Simulation summary

Within r2SCAN, SrRuF6 in C2 is found to have a shear modulus of 17.7 GPa, a Young's modulus of 46.6 GPa, a Poisson ratio of 0.32, a density of 4.03 g/cm³, a hydrostatic bulk modulus of 40.8 GPa and a universal anisotropy index of 1.5.